- PtMnAsO6 (C2/c): r²SCAN+U (remark: without LO-TO splitting) highest optical phonon frequency at Γ 681 cm⁻¹
- AlIrMnTa (F-43m), under uniaxial strain of +1.5% in the [111] direction: HSE (remark: without LO-TO splitting) highest optical phonon frequency at Γ 323 cm⁻¹
- RuCo2Ga (Fm-3m), on the lattice of FeCo2Ga: HSE (remark: without LO-TO splitting) highest optical phonon frequency at Γ 253 cm⁻¹
- Sr2AgAuO4 (C2/m), -0.5% biaxial strain in the (100) plane: r²SCAN (remark: without LO-TO splitting) highest optical phonon frequency at Γ 553 cm⁻¹